Calculated properties

When Nb5B6 (Cmmm, orthorhombic) (ε_biax = -1.6% in the (100) plane) is calculated with DFT-r2SCAN, the longest distance from B to its first shell of neighbours is 1.900 Å and the strain normal to the (100) plane is 0.874 %.